Calculated properties

With r2SCAN, we obtain for BaMg5Au2 (Immm) a density of 5.46 g/cm³, an energy above competing phases of 3 meV/atom, a cohesive energy of 2.64 eV/atom and a states at Fermi level of 0.57 per eV per atom.
Calculations on Ti2Ir3Al (Cmmm) with r2SCAN yield an electrons per atom (filled shells, Ti 3d) of 2.8, a band centre from the Fermi level (filled shells, Ti 3d) of -3.34 eV, an electrons per atom (filled shells, Ir 5d) of 8.0, a band centre from the Fermi level (filled shells, Ir 5d) of -3.89 eV, an electrons per atom (filled shells, Al 3p) of 2.3 and a band centre from the Fermi level (filled shells, Al 3p) of -4.93 eV.
With HISS, we obtain for HfMnAu4 (C2/m) (+4.5% shear strain between [010] and [100]) a calculated band gap of 0.00 eV.
With r2SCAN with HSE06 band edges, we obtain for iridium monosilicide on a cadmium sulfide (10-10) substrate (remark: this method failed a lab check: a barrier's change between two contacts on one III–V crystal; this method failed a lab check: a barrier's change between two nitrides or other such compounds on Si or Ge) an electron barrier of 0.46 eV and a hole barrier of 1.70 eV.
With SOGGA, we obtain for BaAuAl6 (P4/mmm) a lowest optical phonon at the zone centre (negative if imaginary) of 72.10 cm⁻¹.
Calculations on ScTi2N3 (Immm) with r2SCAN yield a superconducting gap of 0.66 meV, a gap spread of 54 %, a London penetration depth of 40 nm, a coherence length of 130 nm, a Sommerfeld coefficient with phonon enhancement of 7.4 mJ/(K² mol of formula units) and a states of both spins at Fermi level of 0.34 per eV per atom.
Calculations on triclinic NiV2O6 with Meep, on r2SCAN with the gap of HSE06 yield a wire-grid extinction ratio at 248 nm of 30.4 dB and a wire-grid transmittance at 248 nm of 45 %.
Calculations on YVO3 (Pnma) with HSE12s yield a net magnetic moment of 0.40 μB/atom.
With HSE06 + SOC, we obtain for n-type conduction in Cu2GeSe3 (Cc) a Seebeck coefficient at 900 K (doping 1e+18 per cm³) of -162 μV/K, a Seebeck coefficient at 900 K (doping 1e+19 per cm³) of -232 μV/K and a Seebeck coefficient at 900 K (doping 1e+20 per cm³) of -164 μV/K.
Calculations on Hg4Sr3ZnO8 (R-3m) with HSE06 yield a formation energy of -1.43 eV/atom.
With r2SCAN, we obtain for BaBeO2 (R-3c) a shear modulus of 28 GPa and a Young's modulus of 74 GPa.
With r2SCAN, we obtain for NiCN2 (P63/mmc) a gap slope with pressure of -14.3 meV/GPa, a calculated gap slope with log volume of 1.74 eV, a calculated least direct gap slope with log volume of 0.98 eV, a log moment slope with log volume of 0.37 and a hydrostatic bulk modulus of 122 GPa.